Computed values

DFT-r2SCAN run on ScCm(BO3)2 in R-3 finished: total moment μ_tot = 7 μB per formula unit, saturation magnetisation μ_0M_s = 0.71 T